Calculated properties

We ran DFT (r2SCAN) on Pd2ZrAl intermetallic (P63/mmc, hexagonal) and found that its C11 is 234 GPa, its C12 is 134 GPa, its C13 is 110 GPa, its C33 is 253 GPa and its C44 is 43.6 GPa.